First-principles data

* LaTiGe₃ (No. 194): HSE06 + spin-orbit coupling undoped Seebeck coefficient α at 300 K (scattering rate ∝ DOS) 0 uV/K, undoped Seebeck coefficient α at 600 K (scattering rate ∝ DOS) 11 uV/K, undoped Seebeck coefficient α at 900 K (scattering rate ∝ DOS) 25 uV/K
* LaSc₂Fe (No. 123): r2SCAN + spin-orbit coupling total spin magnetisation (μ₀M_spin) 0.06 T
* Cu₂NpBr₆ (No. 14): r2SCAN+rVV10 electron effective mass along b 16 m0
* Ba₂MgAu₃Ga₄ (No. 115): r2SCAN meta-GGA Ba 5d partial density of states at the Fermi level per eV per Ba atom 0.69, Au 5d partial density of states at the Fermi level per eV per Au atom 0.12, Ga 4s partial density of states at the Fermi level per eV per Ga atom 0.053, Ga 4p partial density of states at the Fermi level per eV per Ga atom 0.81
* Ni₂Cu₇ (No. 162): HSE06 hybrid DFT electronic density of states near the Fermi level (within about 0.2 eV) 0.331 states/eV per atom
* Ba₂CaIn₂Bi₄ (No. 12): r2SCAN+rVV10 Ba 5d partial density of states at the Fermi level per eV per Ba atom 0.13, Ca 3d partial density of states at the Fermi level per eV per Ca atom 0.11, In 5s partial density of states at the Fermi level per eV per In atom 0.14, In 5p partial density of states at the Fermi level per eV per In atom 0.10, Bi 6s partial density of states at the Fermi level per eV per Bi atom 0.017, Bi 6p partial density of states at the Fermi level per eV per Bi atom 0.21
* Ba2Pt6SnP (C2/m): r2SCAN meta-GGA enthalpy of formation -0.79 eV atom⁻¹
* CaO(100) surface (No. 87): r2SCAN meta-GGA VBM depth below vacuum 4.18 eV
* MnTi₅S₁₀ (No. 164): r2SCAN+rVV10 occupation n_3d per Mn atom 5.5, mean energy of the filled manganese 3d states measured from the Fermi level -3.58 eV, occupation n_3d per Ti atom 2.7, mean energy of the filled titanium 3d states measured from the Fermi level -3.47 eV, occupation n_3p per S atom 4.6, mean energy of the filled sulfur 3p states measured from the Fermi level -3.65 eV
* InGeO₃ (No. 162): r2SCAN+rVV10 highest AO figure of merit for longitudinal acoustic waves 17.30 10⁻¹⁵ s³/kg, maximum Brillouin figure of merit n⁷p²/(ρv) 284.6 10⁻⁹ m² s/kg, pressure derivative of the average refractive index (dn/dP) -5.63 10⁻³ per GPa, highest photoelastic stress coefficient 16.12 per TPa
* BaSrCa4P4 (C2/m): HSE06 hybrid DFT minimum distance from Sr to its nearest neighbors 3.333 angstrom, longest Sr bond length in the first coordination shell 3.337 angstrom
* BaGaSnH (No. 156), gallium-on-tin antisite defect, Δμ from equilibrium with the host's decomposition products: r2SCAN with HSE06 band edges formation energy at the VBM for charge state +1 0.89 eV, formation energy at the VBM for charge state 0 0.54 eV, formation energy at the VBM for charge state -1 0.82 eV